Calculated properties

Formula & Symmetry & Method & Result \\
\hline
Ge$_{3}$Ir$_{2}$Lu$_{3}$ & Cmcm & DFT (r2SCAN) & ε$_{2}$^inter(0.5 eV) 38; ε$_{2}$^inter(0.75 eV) 37; ε$_{2}$^inter(1 eV) 26; ε$_{2}$^inter(1.25 eV) 21; ε$_{2}$^inter(1.5 eV) 19; ε$_{2}$^inter(2 eV) 15 \\
TiCrC & P-62m & DFT (r2SCAN) & ε$_{2}$^inter(0.5 eV) 27; ε$_{2}$^inter(0.75 eV) 23; ε$_{2}$^inter(1 eV) 23; ε$_{2}$^inter(1.25 eV) 27; ε$_{2}$^inter(1.5 eV) 28; ε$_{2}$^inter(2 eV) 30 \\
Mg2AgGa5 & I4/mmm & DFT (r2SCAN) & ε$_{2}$^inter(0.5 eV) 118; ε$_{2}$^inter(0.75 eV) 83; ε$_{2}$^inter(1 eV) 70; ε$_{2}$^inter(1.25 eV) 49; ε$_{2}$^inter(1.5 eV) 36; ε$_{2}$^inter(2 eV) 19 \\
BiCoSc & F$\bar{4}$3m & DFT (r2SCAN) & ε$_{2}$^inter(3 eV) 15; ε$_{2}$^inter(5 eV) 13 \\
SbScSe & P4/nmm & DFT (r2SCAN) & ε$_{2}$^inter(3 eV) 6.9; ε$_{2}$^inter(5 eV) 8.6 \\
B$_{3}$GeNi$_{10}$ & Fm$\bar{3}$m & DFT (r2SCAN) & ε$_{2}$^inter(3 eV) 16; ε$_{2}$^inter(5 eV) 8.8 \\
Au$_{3}$Ca$_{2}$In$_{4}$ & Pnma & DFT (r2SCAN) & ε$_{2}$^inter(3 eV) 11; ε$_{2}$^inter(5 eV) 4.5 \\
AuO$_{2}$Pd & C2/m & DFT (r2SCAN) & ε$_{2}$^inter(0.5 eV) 5.0; ε$_{2}$^inter(0.75 eV) 18; ε$_{2}$^inter(1 eV) 15; ε$_{2}$^inter(1.25 eV) 13; ε$_{2}$^inter(1.5 eV) 11; ε$_{2}$^inter(2 eV) 12 \\
Au$_{3}$Ca$_{2}$Ga$_{4}$Zn & P$\bar{4}$m2 & DFT (r2SCAN) & ε$_{2}$^inter(3 eV) 6.4; ε$_{2}$^inter(5 eV) 5.6 \\
Ag$_{5}$Pd$_{6}$Pt & Immm & DFT (r2SCAN) & ε$_{2}$^inter(0.5 eV) 105; ε$_{2}$^inter(0.75 eV) 49; ε$_{2}$^inter(1 eV) 35; ε$_{2}$^inter(1.25 eV) 28; ε$_{2}$^inter(1.5 eV) 22; ε$_{2}$^inter(2 eV) 16 \\
AsOTiY & P4/nmm & DFT (r2SCAN) & ε$_{2}$^inter(0.5 eV) 12; ε$_{2}$^inter(0.75 eV) 6.2; ε$_{2}$^inter(1 eV) 0.90; ε$_{2}$^inter(1.25 eV) 0.39; ε$_{2}$^inter(1.5 eV) 2.4; ε$_{2}$^inter(2 eV) 3.7 \\
CuIr5S8 & F-43m & DFT (r2SCAN) & ε$_{2}$^inter(3 eV) 15; ε$_{2}$^inter(5 eV) 8.4 \\
AlC$_{2}$Hf$_{4}$Zn & P$\bar{6}$m2 & DFT (r2SCAN) & ε$_{2}$^inter(0.5 eV) 28; ε$_{2}$^inter(0.75 eV) 28; ε$_{2}$^inter(1 eV) 25; ε$_{2}$^inter(1.25 eV) 27; ε$_{2}$^inter(1.5 eV) 19; ε$_{2}$^inter(2 eV) 11 \\
Mg$_{11}$NiY & C2/m & DFT (r2SCAN) & ε$_{2}$^inter(0.5 eV) 104; ε$_{2}$^inter(0.75 eV) 60; ε$_{2}$^inter(1 eV) 38; ε$_{2}$^inter(1.25 eV) 32; ε$_{2}$^inter(1.5 eV) 31; ε$_{2}$^inter(2 eV) 22 \\
Ba$_{2}$Bi$_{5}$Sn$_{4}$ & C2/m & r2SCAN+rVV10 & ε$_{2}$^inter(0.5 eV) 87; ε$_{2}$^inter(0.75 eV) 64; ε$_{2}$^inter(1 eV) 49; ε$_{2}$^inter(1.25 eV) 36; ε$_{2}$^inter(1.5 eV) 29; ε$_{2}$^inter(2 eV) 21 \\
Pd$_{9}$PtSc$_{2}$ & P4/mmm & DFT (r2SCAN) & ε$_{2}$^inter(0.5 eV) 73; ε$_{2}$^inter(0.75 eV) 58; ε$_{2}$^inter(1 eV) 51; ε$_{2}$^inter(1.25 eV) 34; ε$_{2}$^inter(1.5 eV) 27; ε$_{2}$^inter(2 eV) 17 \\
HfSe$_{6}$Ti$_{2}$ & P$\bar{3}$1m & r2SCAN+rVV10 & ε$_{2}$^inter(3 eV) 6.1; ε$_{2}$^inter(5 eV) 7.0 \\
Hf$_{3}$IrSi$_{3}$ & C2/m & DFT (r2SCAN) & ε$_{2}$^inter(0.5 eV) 50; ε$_{2}$^inter(0.75 eV) 39; ε$_{2}$^inter(1 eV) 32; ε$_{2}$^inter(1.25 eV) 25; ε$_{2}$^inter(1.5 eV) 22; ε$_{2}$^inter(2 eV) 18 \\
AlGeNa & P4/nmm & DFT (r2SCAN) & ε$_{2}$^inter(0.5 eV) 1.9; ε$_{2}$^inter(0.75 eV) 2.0; ε$_{2}$^inter(1 eV) 1.1; ε$_{2}$^inter(1.25 eV) 1.7; ε$_{2}$^inter(1.5 eV) 1.8; ε$_{2}$^inter(2 eV) 3.1 \\
Ir$_{2}$RhTi$_{4}$ & R$\bar{3}$m & DFT (r2SCAN) & ε$_{2}$^inter(3 eV) 23; ε$_{2}$^inter(5 eV) 13 \\
BNi$_{8}$Si$_{2}$ & C2/m & DFT (r2SCAN) & ε$_{2}$^inter(0.5 eV) 70; ε$_{2}$^inter(0.75 eV) 50; ε$_{2}$^inter(1 eV) 34; ε$_{2}$^inter(1.25 eV) 28; ε$_{2}$^inter(1.5 eV) 25; ε$_{2}$^inter(2 eV) 18 \\
Ga$_{3}$RuSc$_{4}$ & P4/mmm & DFT (r2SCAN) & ε$_{2}$^inter(0.5 eV) 17; ε$_{2}$^inter(0.75 eV) 10; ε$_{2}$^inter(1 eV) 19; ε$_{2}$^inter(1.25 eV) 29; ε$_{2}$^inter(1.5 eV) 34; ε$_{2}$^inter(2 eV) 27 \\
AsCu$_{4}$P$_{2}$Sr & P4/mmm & DFT (r2SCAN) & ε$_{2}$^inter(3 eV) 14; ε$_{2}$^inter(5 eV) 8.7 \\
GaGePt$_{2}$Y & P4/nmm & DFT (r2SCAN) & ε$_{2}$^inter(0.5 eV) 55; ε$_{2}$^inter(0.75 eV) 53; ε$_{2}$^inter(1 eV) 43; ε$_{2}$^inter(1.25 eV) 32; ε$_{2}$^inter(1.5 eV) 24; ε$_{2}$^inter(2 eV) 17 \\
Al$_{2}$AuPd$_{8}$ & C2/m & DFT (r2SCAN) & ε$_{2}$^inter(0.5 eV) 59; ε$_{2}$^inter(0.75 eV) 49; ε$_{2}$^inter(1 eV) 44; ε$_{2}$^inter(1.25 eV) 31; ε$_{2}$^inter(1.5 eV) 25; ε$_{2}$^inter(2 eV) 17 \\
InLaSb$_{2}$ & P4/mmm & r2SCAN+rVV10 & ε$_{2}$^inter(3 eV) 13; ε$_{2}$^inter(5 eV) 6.3 \\
Cu$_{4}$MgSn$_{3}$Sr$_{2}$ & P$\bar{4}$m2 & DFT (r2SCAN) & ε$_{2}$^inter(0.5 eV) 58; ε$_{2}$^inter(0.75 eV) 34; ε$_{2}$^inter(1 eV) 24; ε$_{2}$^inter(1.25 eV) 18; ε$_{2}$^inter(1.5 eV) 16; ε$_{2}$^inter(2 eV) 11 \\
Mg2Pd2Ga & C2/c & DFT (r2SCAN) & ε$_{2}$^inter(3 eV) 9.3; ε$_{2}$^inter(5 eV) 4.8 \\
Ge$_{2}$S$_{3}$Sb & P2$_{1}$/m & r2SCAN+rVV10 & ε$_{2}$^inter(3 eV) 12; ε$_{2}$^inter(5 eV) 12 \\
CuSiTa$_{2}$ & Amm2 & DFT (r2SCAN) & ε$_{2}$^inter(3 eV) 14; ε$_{2}$^inter(5 eV) 12 \\
Ba$_{2}$CaGa$_{3}$Pt$_{4}$ & P$\bar{4}$m2 & DFT (r2SCAN) & ε$_{2}$^inter(0.5 eV) 69; ε$_{2}$^inter(0.75 eV) 48; ε$_{2}$^inter(1 eV) 20; ε$_{2}$^inter(1.25 eV) 19; ε$_{2}$^inter(1.5 eV) 18; ε$_{2}$^inter(2 eV) 12 \\
C$_{2}$SnTi$_{4}$Zn & P$\bar{6}$m2 & DFT (r2SCAN) & ε$_{2}$^inter(3 eV) 15; ε$_{2}$^inter(5 eV) 11 \\